Calculated properties

HSE06 with spin–orbit coupling run on InSb2S4F (space group C2/m), holes finished: highest power factor normalised by the relaxation time at room temperature = 8.2 ×10¹⁰ W/(m K² s), highest power factor normalised by the relaxation time at 600 K = 16 ×10¹⁰ W/(m K² s), highest power factor normalised by the relaxation time at 900 K = 26 ×10¹⁰ W/(m K² s)
r2SCAN with spin–orbit coupling run on Hg3SiS2F6 (space group P-3m1), p-type transport finished: highest power factor normalised by the relaxation time at room temperature = 14 ×10¹⁰ W/(m K² s), highest power factor normalised by the relaxation time at 600 K = 22 ×10¹⁰ W/(m K² s), highest power factor normalised by the relaxation time at 900 K = 23 ×10¹⁰ W/(m K² s)
HSE06 with spin–orbit coupling run on ordered Ga0.75Al0.25Sb (space group P-43m), p-type transport finished: peak thermoelectric power factor per relaxation time at 600 K for a thermopower magnitude of 100 μV/K or more = 14 ×10¹⁰ W/(m K² s), peak thermoelectric power factor per relaxation time at 900 K for a thermopower magnitude of 100 μV/K or more = 29 ×10¹⁰ W/(m K² s)
HSE06 with spin–orbit coupling run on ZnAl2Se3S (space group P1), p-type transport finished: highest power factor normalised by the relaxation time at room temperature = 22 ×10¹⁰ W/(m K² s), highest power factor normalised by the relaxation time at 600 K = 43 ×10¹⁰ W/(m K² s), highest power factor normalised by the relaxation time at 900 K = 53 ×10¹⁰ W/(m K² s)
HSE06 with spin–orbit coupling run on Ca5SnS6 (space group C2/m), holes finished: highest power factor normalised by the relaxation time at room temperature = 13 ×10¹⁰ W/(m K² s), highest power factor normalised by the relaxation time at 600 K = 19 ×10¹⁰ W/(m K² s), highest power factor normalised by the relaxation time at 900 K = 19 ×10¹⁰ W/(m K² s)
HSE06 with spin–orbit coupling run on B1 AgF, p-type transport finished: highest power factor normalised by the relaxation time at room temperature = 100 ×10¹⁰ W/(m K² s), highest power factor normalised by the relaxation time at 600 K = 150 ×10¹⁰ W/(m K² s), highest power factor normalised by the relaxation time at 900 K = 170 ×10¹⁰ W/(m K² s)
r2SCAN with spin–orbit coupling run on hexagonal Na3Bi (space group P63/mmc), electrons (remark: The undoped crystal's own electrons and holes change the coefficient by 10 μV/K or more up to 10¹⁸ per cm³ at 300 K, up to 10¹⁹ at 600 K and up to 10¹⁹ at 900 K, and the second set's often at heavier doping and lower temperature too. Those values hang on the gap, and on giving electrons and holes the same relaxation time. r2SCAN can close a real gap) finished: highest power factor normalised by the relaxation time at 600 K = 2.3 ×10¹⁰ W/(m K² s), highest power factor normalised by the relaxation time at 900 K = 4.6 ×10¹⁰ W/(m K² s)
HSE06 with spin–orbit coupling run on CuGa3As2Se2 (space group P-4m2), electrons as charge carriers finished: highest power factor normalised by the relaxation time at room temperature = 3.0 ×10¹⁰ W/(m K² s), highest power factor normalised by the relaxation time at 600 K = 11 ×10¹⁰ W/(m K² s), highest power factor normalised by the relaxation time at 900 K = 25 ×10¹⁰ W/(m K² s)